Calculated properties

According to r2SCAN, NbP5O15 [P1] has an atomic volume of 13.8 Å³ per atom. At the PBEsol level, Mg2OsSi [P63/mmc] shows a resistivity of a square wire of width 8 nm at 300 K of 32.4 μΩ-cm. At the HSE06 level, LiGaSi [F-43m] (fixed LiAlSi cell) shows a calculated smallest valence-to-conduction band gap at the same k-point of 1.860 eV. According to r²SCAN+rVV10, PbLuCuTe3 [Cmcm] has a calculated Eg of 0.55 eV.